Calculated properties

layered perovskite K₂NiF₄ by PET-OMat-S (machine-learned potential) → volume of the unit cell 219.0 Å³, number of atoms in the cell 14